formula  symmetry  functional  N(E_F) [per eV per atom]
Nb5 Ru4 Si4  No. 87  r²SCAN  0.44
C1 Ga2 Ru2 Y1  No. 123  r²SCAN  0.51
Ca1 Cu1 Ge1 Si2 Sr1  No. 69  r²SCAN  0.13
Au3 La2 Mg1 Sn4  No. 115  r²SCAN  0.35
BaRhAl  Pnma  r²SCAN  0.62
DyPtSi  Pnma  r²SCAN  0.41
Al3 Cu1 Pr1  No. 107  r²SCAN  0.25
Ba1 Cu2 Zn2  No. 15  r²SCAN  0.49
Cr3 F9 K1  No. 38  r2SCAN+U  0.10
VRh6Ge  P4/mmm  r²SCAN  0.62
Tb3 Tl5  No. 63  r²SCAN  0.48
Sb1 Sn1 Ti6  No. 200  r²SCAN  1.01
Ba1 Ga2 In4  No. 65  r²SCAN  0.41